First-principles data

[r2SCAN+rVV10 with HSE06 band edges] film of cubic HfW₂(110) on bixbyite Dy₂O₃(110) (remark: this method failed a lab check: a barrier's change between two metals on one substrate; 4f levels left out): electron barrier height = 1.32 eV, hole barrier height = 4.17 eV